hexagonal perovskite Ba₃Ir₂NiO₉ by r²SCAN -> net magnetic moment 6.0 μB per formula unit
orthorhombic copper(II) molybdate [Cmcm, #63] by HLE16 (remark: other calculations of this phase find no net moment) -> net magnetic moment 1.00 μB per formula unit
triclinic B₂Cu₂O₅ [P1̄, #2] by r²SCAN -> net magnetic moment 0.00 μB per formula unit
monoclinic Br₂Cl₄MoTi [C2, #5] by r2SCAN+U+rVV10 -> net magnetic moment 0.00 μB per formula unit